First-principles data

At the MACE-MPA-0 (machine-learned potential) level, Er3InO [Pm-3m] shows a lowest zone-center optical phonon frequency (negative if imaginary) of 92.38 cm^-1.
According to r2SCAN+rVV10, Na3Tl2TaSe6 [C2/m, No. 12] has a real dielectric function ε_1(633 nm) of 3.0 and an imaginary part of the dielectric function at 633 nm of 4.3.
At the HSE06 hybrid DFT level, ScPdCuGe2 [I-4m2, No. 119] ((001) biaxial strain, ε = -1.2%) (remark: without LO-TO splitting) shows a maximum zone-center phonon frequency (no LO-TO splitting) of 309 cm^-1.
At the HSE06 hybrid DFT level, Zn2LaCu [F-43m, No. 216] shows a calculated VBM–CBM gap of 0.0 eV.
At the r2SCAN meta-GGA level, Zr2PdPt9 [P4/mmm] shows a mean Bader basin volume V_Bader of Zr of 11.3 Å³, a mean Bader basin volume V_Bader of Pd of 14.2 Å³ and a mean Bader basin volume V_Bader of Pt of 17.1 Å³.
According to r2SCAN with HSE06 band edges, a Rb vacancy in RbDyO2 [R-3m, No. 166] (growth conditions giving the lowest defect formation energy) (remark: further charges may be stable) has an E_form at the VBM (q = 0) of 1.43 eV and an E_form at the VBM (q = -1) of 2.28 eV.
According to rev-vdW-DF2, ordered Sb8Te2.5Se0.5 [P2/m, No. 10] has a Sb8Te3–Sb8Se3 mixing energy (R-3m endmembers as reference) of -0.512 meV/atom.
According to DFT-LDA, Sr2MgSe3 [P-3m1, No. 164] has a harmonic average of the effective mass of holes over crystal directions of 0.364 m₀.
At the HSE06 hybrid DFT level, Lu4S4TeSe [C2/m, No. 12] shows a mean bond length between the Lu site and its 6 nearest neighbours of 2.756 Å.
According to HSE06 hybrid DFT, Sc3InGaN5 [Imm2, No. 44] has a calculated minimum direct band gap of 2.248 eV.
At the r2SCAN+U and HSE06 level, Zr15VO32 [P1, No. 1] shows a vibrational frequency with the highest IR intensity of 399 cm^-1, an IR intensity of the most intense mode of 4134 km/mol, a total integrated IR intensity of 61122 km/mol and a maximum polar LO phonon wavenumber of 820 cm^-1.
According to r2SCAN meta-GGA, YCoGa3Ge [I4mm, No. 107] has an ε″ (interband, 3 eV) of 21 and an ε″ (interband, 5 eV) of 9.1.
According to r2SCAN+U, K3Cu2NiF9 [P-3m1, No. 164] has a volume per atom of 13 A^3/atom.
At the r2SCAN+rVV10 level, Sc(AsF6)F2 [P2_1/c, No. 14] shows a mass per unit volume of 3.07 g/cc, an E_compound − E_competing phases of -3 meV/atom and an E_coh per atom of 4.50 eV atom⁻¹.
According to r2SCAN and HSE06, TlV5S8 [Cm, No. 8] has an ion-clamped dielectric constant of 10.5, a lattice contribution to the static dielectric constant of 8.60, a refractive index of 3.24, a n_max − n_min of 0.468, a below-bandgap Fresnel reflectance of 0.280 and an electronic part of the polarisability (α_el) of 46.6 Å³ per formula unit.
According to r2SCAN+rVV10, Ba3SeS2 [C2/c] has an elastic stiffness constant C11 of 76.5 GPa, an elastic stiffness constant C12 of 24.2 GPa, an elastic stiffness constant C13 of 32.6 GPa, an elastic stiffness constant C22 of 76.3 GPa, an elastic stiffness constant C23 of 32.6 GPa and an elastic stiffness constant C33 of 68.0 GPa.